First-principles data

* ZrCdSi2O7 (C2), uniaxial ε_[100] = -4.5%, ε_⊥ = 0: HSE06 mean nearest-neighbour distance 1.704 Å, shortest Cd nearest-neighbour distance 2.176 Å, longest Cd–neighbour distance in the first coordination sphere 2.240 Å
* ordered Hf0.25Zr0.75O2 (C222), constrained to the HfTi3O8 lattice: r²SCAN mean nearest-neighbour distance 1.954 Å, ⟨d⟩ from the Zr site to its 6 NNs 1.995 Å
* Sr-Mg-Pd-Hg compound SrMgPd2Hg (I-4m2), constrained to the SrMgPd2Zn lattice: r²SCAN mean nearest-neighbour distance 2.734 Å, ⟨d⟩ from the Hg site to its 4 NNs 2.666 Å
* FeCr2S4 (Fd-3m), +1% uniaxial strain along [001], other dimensions held: PBEsol mean nearest-neighbour distance 2.268 Å, shortest Cr nearest-neighbour distance 2.362 Å, longest Cr–neighbour distance in the first coordination sphere 2.369 Å
* Ti-Nb-Mn compound TiNb2Mn3 (P4/mmm), uniaxial ε_[001] = +3.6%, ε_⊥ = 0: r²SCAN (remark: doubtful) mean nearest-neighbour distance 2.647 Å, shortest Ti nearest-neighbour distance 2.652 Å, longest Ti–neighbour distance in the first coordination sphere 2.652 Å
* Bi2Sb4STe8 (Cm), sheet, 2 layers: HSE06+D3 mean nearest-neighbour distance 2.969 Å, vertical height h between the lowest and highest atoms 17.72 Å, mean layer spacing 10.34 Å
* palladium indium phosphide Pd5InP (P4/mmm), constrained to the Ni5InP lattice: r²SCAN mean nearest-neighbour distance 2.338 Å, average first-shell bond length around the Pd site 2.463 Å
* InGaAsSb (Cm), (010) surface, 8.6 Å film: r²SCAN mean nearest-neighbour distance 2.551 Å, vertical distance between the film's topmost and bottommost nuclei 7.582 Å, shortest interatomic distance 2.429 Å
* B3P2Sb (Imm2), uniaxial ε_[100] = +3.6%, ε_⊥ = 0: PBEsol mean nearest-neighbour distance 2.006 Å, shortest B nearest-neighbour distance 1.958 Å, longest B–neighbour distance in the first coordination sphere 2.225 Å
* ordered MnSe0.2Te0.8 (I-4m2), constrained to the Cd5SeTe4 lattice: HSE06 mean nearest-neighbour distance 2.792 Å, ⟨d⟩ from the Mn site to its 4 NNs 2.807 Å
* alpha-Bi2SeO5, ε_biax = +4.5% in the (001) plane, all other strains zero: r²SCAN+D3(BJ) mean nearest-neighbour distance 1.932 Å, shortest Se nearest-neighbour distance 1.695 Å, longest Se–neighbour distance in the first coordination sphere 1.726 Å
* Sr-Au-Ag compound SrAuAg (P-6m2), (11-20) facet, 7.1-Å-thick slab: r²SCAN mean nearest-neighbour distance 2.898 Å, vertical distance between the film's topmost and bottommost nuclei 4.845 Å, shortest interatomic distance 2.709 Å